DFT results

formula & symmetry & case & functional & result \\
\hline
hexagonal Zr$_2$Be$_2$S & P-6m2 & - & r2SCAN & G-modulus 73 GPa; E-modulus 184 GPa \\
tetragonal CsScPb & P4/nmm & temperature: 300, carriers: electrons, doping: 19 & r2SCAN & μ$_e$ (AMSET, 300 K, second-best axis) 5 cm²/(V s); electrical conductivity at an electron concentration of 10¹⁹ cm⁻³ and 300 K (AMSET) 7.00 S/cm; electron deformation potential 1.5 eV; optical dielectric constant (AMSET input) 10.6; ε$_s$ (AMSET input) 15.4; effective PO phonon energy ħω_PO 12 meV \\